First-principles data

| Compound | Space group | Functional | ΔE_hull [meV/atom] | Cohesive energy [eV atom⁻¹] | Mass per unit volume [g cm⁻³] |
|---|---|---|---|---|---|
| NaInCr4S8 | F-43m, #216 | r²SCAN | 8 | 3.99 | 3.62 |